First-principles data

Formula, Symmetry, Case, Functional, Remark, Result
Gd4Zr3O12, P1, -, r2SCAN, -, computed direct-gap volume deformation potential aV 0.57 eV; volume scaling exponent of the magnetic moment 0.02; incompressibility K 168 GPa
DyPdSn, Pnma, -, r2SCAN, -, 11 component of the elastic stiffness tensor in Voigt notation 150 GPa; 12 component of the elastic stiffness tensor in Voigt notation 53.8 GPa; 13 component of the elastic stiffness tensor in Voigt notation 62.1 GPa; 22 component of the elastic stiffness tensor in Voigt notation 167 GPa; 23 component of the elastic stiffness tensor in Voigt notation 109 GPa; 33 component of the elastic stiffness tensor in Voigt notation 167 GPa
BaCuInP2, C2/m, -, r2SCAN shifted to the HSE06 gap, -, nb(589 nm) 3.72; real part of the refractive index for E ∥ c at 589 nm 3.98; refractive index at 589 nm normal to the bc plane 4.66
Cu5Al4, I4/mmm, "-3% uniaxial strain along [100], other dimensions held", r2SCAN, -, "density of states within about 0.2 eV of the Fermi energy 0.274 states/eV per atom; elastic strain energy 8.026 meV atom⁻¹; uniaxial stress (+ tensile, − compressive) -7.083 GPa"
BaZn2(PO4)2, P2_1/c, "vacant Ba site (VBa), at the defect's most favorable μ limit", r2SCAN with HSE06 band edges, further charges may be stable, defect formation energy of the +2 charge state for EF at the valence band edge 4.26 eV; defect formation energy of the -1 charge state for EF at the valence band edge 4.70 eV; defect formation energy of the -2 charge state for EF at the valence band edge 6.99 eV
InGa7Se5S3, P3m1, "-4.5% biaxial strain parallel to (0001), zero out-of-plane strain", rev-vdW-DF2, -, "harmonic average of the effective mass of holes over crystal directions 0.347 m_e; elastic strain energy 41.26 meV atom⁻¹; average in-plane normal stress (+ tensile, − compressive) -6.508 GPa"
Ti2Co2SiGe, P2_1/m, periodic 2/2 multilayer, r2SCAN, -, ΔEf -0.67 eV/atom
LaRhSiN, P4/nmm, -, r2SCAN, -, volume 16.4 A^3/atom
Ga3AlSb4, P-43m, "Si on Al's site, in the growth that favours it most", r2SCAN+rVV10 with HSE06 band edges, further charges may be stable, defect formation energy of the +1 charge state for EF at the valence band edge 0.18 eV; defect formation energy of the 0 charge state for EF at the valence band edge 1.23 eV
ZrRhPdGa, F-43m, -, r2SCAN, -, C_abs/V of a small sphere in water (400–700 nm) 11 μm²/μm³; C_abs/V of a small sphere in water (700–1350 nm) 8.8 μm²/μm³
Ag2InGaO4, P-3m1, -, MACE-MPA-0 (machine-learned potential), without LO-TO splitting, highest Γ-point phonon frequency 591 1/cm
Sn2TaS2, P6_3/mmc, -, r2SCAN+rVV10, -, ε2 at 0.5 eV excluding the intraband (Drude) term 67; ε2 at 0.75 eV excluding the intraband (Drude) term 35; ε2 at 1 eV excluding the intraband (Drude) term 40; ε2 at 1.25 eV excluding the intraband (Drude) term 30; ε2 at 1.5 eV excluding the intraband (Drude) term 21; ε2 at 2 eV excluding the intraband (Drude) term 11
LaRh3Sb, Cmcm, -, r2SCAN, -, mean atoms-in-molecules (AIM) charge on La 1.50 e; mean atoms-in-molecules (AIM) charge on Rh -0.59 e; mean atoms-in-molecules (AIM) charge on Sb 0.26 e
Y2Ir5B2, R-3m, -, r2SCAN, -, volume 15.0 A^3/atom
Sn-ended SrSnO3 (010)–Pd (001) interface, -, -, r2SCAN+rVV10 with HSE06 band edges, -, Schottky barrier height for electrons 1.40 eV
C5H4Cl2N2O, Pna2_1, -, r2SCAN+rVV10, -, number of electrons in occupied 2p states per C atom 2.4; DOS-weighted average of E − E_VBM over occupied C 2p states -5.26 eV; number of electrons in occupied 1s states per H atom 0.7; DOS-weighted average of E − E_VBM over occupied H 1s states -4.75 eV; number of electrons in occupied 2p states per O atom 4.2; DOS-weighted average of E − E_VBM over occupied O 2p states -3.72 eV
Ca3LaZn4, P4/mmm, -, r2SCAN, -, unscreened free-electron (Drude) plasma energy 4.23 eV; smallest eigenvalue of the unscreened plasma frequency tensor 3.17 eV; lowest plasmon energy 11.54 eV; negative of the ratio of the real to the imaginary part of the permittivity at 633 nm 0.49; total solar absorptance of an opaque surface 33 %; VLT (10 nm film) 34 %
Ta2Mo3, R-3m, -, r2SCAN, -, DOS at EF 0.42 per eV per atom
Hf4Pd15Au, P4/mmm, -, r2SCAN, -, C_abs/V of a small sphere in water (400–700 nm) 8.1 μm²/μm³; C_abs/V of a small sphere in water (700–1350 nm) 3.3 μm²/μm³
Pd3Hf on amorphous SiO2, -, -, r2SCAN with HSE06 band edges, a learned potential made the glass; doubtful, Schottky barrier height for holes 5.091 eV
CsK3H3Br, Pmmm, -, r2SCAN, -, "mean clamped-ion dielectric constant 2.607; n_avg (long-wavelength limit, mean over directions) 1.615"
orthorhombic aluminium molybdate, -, "C atom occupying an O lattice site (CO), 8d site (0.02, 0.18, 0.42)", HSE06, further charges may be stable, donor level (+/0) above Ev 3.48 eV; donor level (+/0) below Ec 1.80 eV; acceptor level (0/-) above Ev 3.50 eV; acceptor level (0/-) below Ec 1.79 eV; double acceptor level (-/2-) above Ev 4.83 eV; double acceptor level (-/2-) below Ec 0.45 eV
Ga5As2Sb3, R3m, +1.5% biaxial strain in the (0001) plane, r2SCAN, -, volume 27.0 A^3/atom
(110)-oriented ZrPN3 surface, C2/c, "top layer N, then Zr, from the bulk band edges", HSE06, -, surface electron affinity χ 3.27 eV
HoCoGa5, P4/mmm, -, r2SCAN, -, reflectivity at 450 nm 61 %; reflectivity at 550 nm 53 %; reflectivity at 633 nm 51 %; reflectivity at 650 nm 52 %
La2YTe4, Imma, -, r2SCAN+rVV10, -, mean Bader atomic volume of lanthanum 23.8 Å3; mean Bader atomic volume of yttrium 17.0 Å3; mean Bader atomic volume of tellurium 46.1 Å3
"amorphous aluminum hafnium scandium silicon oxide (Hf/(Al+Hf+Sc+Si) = 0.21, Sc/(Al+Hf+Sc+Si) = 0.2, Si/(Al+Hf+Sc+Si) = 0.06)", -, -, r2SCAN, a learned potential made the glass, static relative permittivity 11.927
CaCrTi(PO4)3, R3c, -, r2SCAN+U, -, net magnetization 0.00 μ_B/atom
Mg3PdZn, C2/m, -, r2SCAN, -, reflectivity at 450 nm 74 %; reflectivity at 550 nm 79 %; reflectivity at 633 nm 76 %; reflectivity at 650 nm 76 %
KRb2Ag3O6, C2/m, C2/m order with 67% unlike pairs, r2SCAN, -, ΔEf -0.79 eV/atom
PdCuGa4, I4/mcm, -, r2SCAN, -, ε1 at 633 nm -16; imaginary permittivity ε″ at 633 nm 18
BiCl2F, Immm, -, r2SCAN+rVV10, -, Cl NQCC (absolute value) 18.5 MHz; maximum chlorine nuclear quadrupole resonance (NQR) frequency 9.55 MHz; Vzz at the F nucleus 10.7 ×10²¹ V/m²; η of the EFG at F 0.01